According to r2SCAN, Sr₃SSe₂ (space group P3̄m1, No. 164) has a cell volume V (6 atoms) of 178.4 Å³ and a volume per atom of 29.74 Å³.
At the rev-vdW-DF2 level, PbO-type FeTe shows a cell volume V of 84.57 Å³ and a number of atoms in the cell of 4.
At the PBEsol level, KBeBr3 (space group Cmc21) shows a cell volume V (20 atoms) of 603.5 Å³ and a volume per atom of 30.17 Å³.
According to r²SCAN+rVV10, ZnSiS₃ (space group C222₁, No. 20) has a cell volume V (20 atoms) of 412.2 Å³.
According to r²SCAN+U, BaFe₄Sb₂O₁₂ (space group I4/m, No. 87) has a cell volume V (Z = 4) of 953.0 Å³.
At the SCAN+rVV10 level, Ca₃Sc₂O₇ (space group I4/mmm, No. 139) shows a cell volume V of 324.3 Å³ and a number of atoms in the cell of 24.
According to r2SCAN, HfSe₂ (space group P2₁/c, No. 14) has a cell volume V of 279.8 Å³, a number of atoms in the cell of 12 and a volume per atom of 23.32 Å³.
According to GFN1-xTB (tight binding), InAl₃As₄ (space group R3m, No. 160) has a cell volume V (hexagonal axes) of 545.5 Å³ and a number of formula units Z of 3.
According to r2SCAN, Ta₅Zr (space group Cmmm, No. 65) has a cell volume V (12 atoms) of 225.3 Å³ and a volume per atom of 18.77 Å³.
According to r2SCAN, La₂NiIr₃As₄ (space group P4̄m2, No. 115) has a cell volume V (Z = 1) of 185.8 Å³.
According to PBEsol, Au2Ga2SbBi3 (space group Pm) has a cell volume V of 198.2 Å³ and a number of formula units Z of 1.
According to r²SCAN+rVV10, FeTa₂Te₆ (space group C2/m, No. 12) has a cell volume V (Z = 8) of 1949 Å³.
At the PBE level, Y₂RuIrGa₂ (space group Pmc2₁, No. 26) shows a cell volume V of 230.8 Å³ and a number of formula units Z of 2.
At the PBE level, Cr₃BSb (space group Cmcm, No. 63) shows a cell volume V (20 atoms) of 266.0 Å³.
At the r²SCAN+D3(BJ) level, HfAs₂O₆F₂ (space group P3̄m1, No. 164) shows a cell volume V of 162.1 Å³ and a number of formula units Z of 1.
At the r2SCAN level, Gd₂AlGe₆ (space group C2/m, No. 12) shows a cell volume V of 736.2 Å³ and a number of formula units Z of 4.